DFT results

Formula; Symmetry; Theory; Result
Fe₂Co; Cmmm; r²SCAN; "mean atoms-in-molecules (AIM) charge on Fe 0.13 e; mean atoms-in-molecules (AIM) charge on Co -0.26 e"
C22H16CuN10O6; P-1; r2SCAN+rVV10; "mean atoms-in-molecules (AIM) charge on Cu 1.19 e; mean atoms-in-molecules (AIM) charge on C 0.21 e; mean atoms-in-molecules (AIM) charge on O -0.59 e; mean atoms-in-molecules (AIM) charge on N -0.43 e; mean atoms-in-molecules (AIM) charge on H 0.12 e"
CuMgP₂O₇; P1̄; r2SCAN+U; "mean atoms-in-molecules (AIM) charge on Cu 1.35 e; mean atoms-in-molecules (AIM) charge on Mg 1.78 e; mean atoms-in-molecules (AIM) charge on P 3.89 e; mean atoms-in-molecules (AIM) charge on O -1.56 e"
PdClF₃; P1; r2SCAN+rVV10; "mean atoms-in-molecules (AIM) charge on Pd 1.62 e; mean atoms-in-molecules (AIM) charge on Cl 0.05 e; mean atoms-in-molecules (AIM) charge on F -0.56 e"
MgTi₂Si₄O₁₂; P1; r2SCAN+U; "mean atoms-in-molecules (AIM) charge on Mg 1.78 e; mean atoms-in-molecules (AIM) charge on Ti 2.11 e; mean atoms-in-molecules (AIM) charge on Si 3.34 e; mean atoms-in-molecules (AIM) charge on O -1.61 e"
AgCuZrSe₃; Cmcm; r²SCAN; "mean atoms-in-molecules (AIM) charge on Ag 0.48 e; mean atoms-in-molecules (AIM) charge on Cu 0.30 e; mean atoms-in-molecules (AIM) charge on Zr 2.00 e; mean atoms-in-molecules (AIM) charge on Se -0.93 e"
MgSc₂V₂O₈; C2; r2SCAN+U; "mean atoms-in-molecules (AIM) charge on Mg 1.75 e; mean atoms-in-molecules (AIM) charge on Sc 2.11 e; mean atoms-in-molecules (AIM) charge on V 2.19 e; mean atoms-in-molecules (AIM) charge on O -1.29 e"
Fr₂Na₃I₅; C2/m; r2SCAN+rVV10; "mean atoms-in-molecules (AIM) charge on Fr 0.82 e; mean atoms-in-molecules (AIM) charge on Na 0.87 e; mean atoms-in-molecules (AIM) charge on I -0.85 e"
BaAgSb; I4₁md; r2SCAN+rVV10; "mean atoms-in-molecules (AIM) charge on Ba 1.33 e; mean atoms-in-molecules (AIM) charge on Ag -0.37 e; mean atoms-in-molecules (AIM) charge on Sb -0.96 e"
RbLiMn₂I₈; P3̄; r2SCAN+U+rVV10; "mean atoms-in-molecules (AIM) charge on Rb 0.87 e; mean atoms-in-molecules (AIM) charge on Li 0.90 e; mean atoms-in-molecules (AIM) charge on Mn 1.15 e; mean atoms-in-molecules (AIM) charge on I -0.51 e"
Cs2Na3InO4; P21/c; r²SCAN; "mean atoms-in-molecules (AIM) charge on Cs 0.78 e; mean atoms-in-molecules (AIM) charge on Na 0.85 e; mean atoms-in-molecules (AIM) charge on In 1.65 e; mean atoms-in-molecules (AIM) charge on O -1.44 e"
V₄Cr₅Al; P4/mmm; r²SCAN; "mean atoms-in-molecules (AIM) charge on V 0.45 e; mean atoms-in-molecules (AIM) charge on Cr -0.42 e; mean atoms-in-molecules (AIM) charge on Al 0.32 e"